DFT results

AgTe3TiTl (space group P2_1/m) was studied in r2SCAN+rVV10, where its mean Bader charge (Tl) equals 0.50 e, its mean Bader charge (Ag) equals 0.04 e, its mean Bader charge (Ti) equals 1.51 e and its mean Bader charge (Te) equals -0.68 e.
Ca3Pt2Sn7 (space group Cmmm) was studied in r2SCAN meta-GGA, where its reflectance (450 nm) equals 50 %, its reflectance (550 nm) equals 53 %, its reflectance (633 nm) equals 59 % and its reflectance (650 nm) equals 60 %.